DFT results

niobium nitride (NbN) (space group P6_3mc) by SevenNet-l3i5 (machine-learned potential) → volume of the conventional unit cell 53.76 Å³, number of formula units Z 2